Computed values

We ran r2SCAN on ErPaV2O8 in I-4 and found that its volume of the conventional unit cell (24 atoms) is 281.3 Å³.